DFT results

| formula | space group | case | method | remark | result |
|---|---|---|---|---|---|
| CaMgAg5 | I-4m2 | - | r²SCAN | - | calculated VBM–CBM gap 0.0 eV |
| Ba2Au2In | Cmmm | - | r²SCAN | - | CIELAB lightness L* 70; a* (CIELAB colour) 5; b* (CIELAB color) -9; C*ab 11 |
| Y6Ir2Te3Se | C2/m | - | r2SCAN+rVV10 | - | stiffness matrix element C46 -4.3 GPa |
| Mn2Mo3O8 | P6_3mc | - | r2SCAN+U and HSE06 | signs depend on the cell's orientation | piezoelectric constant e15 0.21 C/m2; piezoelectric constant e31 0.26 C/m2; piezoelectric constant e33 0.19 C/m2 |
| V2Ga5 | P4/mbm | - | r²SCAN | - | closest V–Ga contact distance 2.65 Å; minimum Ga–Ga interatomic distance 2.69 Å |
| R3m BaTiO3(11-20) on P42/nmc HfO2(100) | - | - | r2SCAN+rVV10 | - | ideal work of separation 1.73 J m-2; minimum distance across the interface d_min 1.92 Å; interface dipole potential -0.0101 eV |
| ZrBr (zirconium monobromide) | R-3m | - | r2SCAN + spin-orbit coupling | The undoped crystal's own electrons and holes change the coefficient by 10 μV/K or more up to 10²⁰ per cm³ at 300 K, up to 10²⁰ at 600 K and up to 10²⁰ at 900 K, and the second set's often at heavier doping and lower temperature too. Those values, of which some even have their sign reversed, hang on the gap, and on giving electrons and holes the same relaxation time. r2SCAN usually makes a gap too narrow. HSE06 gives these bands a gap of 0.13 eV | intrinsic thermopower at 600 K -11 μV K⁻¹; intrinsic thermopower at 900 K -20 μV K⁻¹ |
| BaMg4In8 | C2/m | neutral nitrogen interstitial defect, supercell size: 26 atoms, reference: pure elements | GAM | doubtful: it includes the strain energy of another functional's geometry | energy of formation 1.7 eV |
| Y3Au2In3 | P-62m | - | r²SCAN | - | electric field gradient (EFG) Vzz at yttrium nuclei -5.08 ×10²¹ V/m²; yttrium electric field gradient (EFG) asymmetry parameter 0.96; electric field gradient (EFG) Vzz at indium nuclei -9.00 ×10²¹ V/m²; indium electric field gradient (EFG) asymmetry parameter 0.06; In quadrupolar coupling magnitude 168 MHz; In NQR frequency ν_NQR (highest line) 28.0 MHz |
| RhPd2Cu | R3m | - | r²SCAN | - | interband imaginary permittivity ε″ at 3 eV 12; interband imaginary permittivity ε″ at 5 eV 5.4 |
| amorphous Si67La14Sr14Sc5 oxynitride with 22% N | - | - | a learned potential | - | ρ 3.540 g/cc; atomic number density ρ0 71.173 atoms/nm³; average cation coordination number 4.953 |
| AgZn2GaS4 | I-42m | - | r²SCAN | signs depend on the cell's orientation | lattice contribution to the linear electro-optic coefficient r41 0.80 pm/V; lattice contribution to the linear electro-optic coefficient r63 0.74 pm/V |
| Zr4Pd3Pt | Pm | - | r²SCAN | - | ratio of absorption cross-section to particle volume for a small sphere suspended in water at wavelengths of 400 to 700 nm 17 μm²/μm³; ratio of absorption cross-section to particle volume for a small sphere suspended in water at wavelengths of 700 to 1350 nm 5.2 μm²/μm³ |
| CrMnCoSi | F-43m | - | r²SCAN | - | CIELAB lightness L* 78; a* (CIELAB colour) -3; b* (CIELAB color) -3; C*ab 4 |
| Ta4Sb2AsP | P-3m1 | - | r²SCAN | - | C33 192.2 GPa; C44 107.8 GPa; Hill-averaged Poisson ratio 0.384 |
| Pr2BiN | P4/nmm | - | r²SCAN | 4f moments left out | net magnetization 0.0 μB/atom |
| Zn14AuHf13O42 | P1 | - | HSE06 | the magnetic order is undecided | net magnetization 0.0 μB/atom |
| ZnAs2F12 | P-1 | P = 3 GPa | optB88-vdW | - | me* 0.73 m_e |
| Ge3SiC4 | Pm | substitutional tin on the silicon site, sublattice concentration 1/4 | SG4 | doubtful: it includes the strain energy of another functional's geometry | ΔE_sub 0.9 eV |
| perovskite strontium hafnium sulfide | Pnma | substitutional fluorine on the sulfur site, Wyckoff 4c, x = 0.48, y = 0.25, z = 0.59 | r2SCAN with HSE06 band edges | - | trap level Et − Ev (+/0) 2.32 eV; trap depth Ec − Et (+/0) 0.00 eV |
| Al2TiBr8 | C2/c | - | HSE06 | - | calculated VBM–CBM gap 3.0 eV |
| SrMgZn4 | F-43m | - | r²SCAN | elastically unstable | stiffness matrix element C11 46.2 GPa; stiffness matrix element C12 55.3 GPa; stiffness matrix element C44 29.3 GPa |
| BaSn2 | Fd-3m | - | r²SCAN | - | stiffness matrix element C11 73.7 GPa; stiffness matrix element C12 22.6 GPa; stiffness matrix element C44 24.4 GPa |
| YScAu4 | P4/mmm | - | r²SCAN | - | mean net atomic charge of Y from Bader analysis 1.79 e; mean net atomic charge of Sc from Bader analysis 1.71 e; mean net atomic charge of Au from Bader analysis -0.88 e |